r2SCAN+rVV10 gives monoclinic C6H5BrN2 (P2_1/c) an E_above_hull of 300 meV per atom, a cohesion energy of 4.93 eV/atom and a volumetric mass density of 1.87 g/cm^3.